Simulation summary

Cs2GeO3 in Cmcm, ion: Cu, by: interstitial, directions: 1
functional: HSE06 (on a learned potential's structures, which DFT didn't relax again where its forces were small, with any size correction from that potential's own relaxations, and in HSE06's lattice)
remark: here with no correction for the supercell's size
HSE06 diffusion barrier for interstitial copper along the most favourable path: 0.76 eV

orthorhombic Ga$_6$La$_4$O$_{15}$ in Ima2, orthorhombic
functional: HSE06 (on a learned potential's structures, which DFT didn't relax again where its forces were small, with any size correction from that potential's own relaxations, and in HSE06's lattice)
HSE06 diffusion barrier for interstitial copper along the most favourable path: 1.417 eV